Computed values

Crystal; Symmetry; Theory; Result
MgN2H6Cl2; No. 74; r²SCAN+rVV10; "ratio of bulk to shear moduli (K/G) 2.06; compressional wave velocity 4.80 km/s; speed of sound (transverse waves) 2.61 km/s; Debye sound velocity vD 2.91 km/s; Debye temp. 389 K; κph,min 1.1 W m-1 K-1"
P21/c Pt5Se4(001) on P4/mbm Ta3B2(100); -; r²SCAN+rVV10; "work of separation per unit area 3.17 J/m^2; d_min (film–substrate) 2.00 Å; work function difference (Pt5Se4 minus Ta3B2) 1.74 eV"